Calculated properties

With r2SCAN meta-GGA, we obtain for La2RhSi2 [C2/m] (remark: metallic, and in good metals electrons carry most of the heat) a ratio of bulk modulus to shear modulus of 2.82, a longitudinal sound velocity of 4.32 km/s, a S-wave velocity VS of 2.12 km/s, an average sound speed v_avg of 2.38 km/s, a Debye temperature θD of 248 K and a minimum lattice contribution to the thermal conductivity of 0.58 W m⁻¹ K⁻¹.